| Compound | Space group | Method | Remark | Result |
|---|---|---|---|---|
| MgCdZn2TeS3 | Cm | PBEsol+D3(BJ) | doubtful: it includes the strain energy of another functional's geometry | E<sub>form</sub> -0.8 eV atom⁻¹ |
| CaGaPd | P-62m | DFT-r2SCAN | - | cell volume per atom 20 Å3/atom |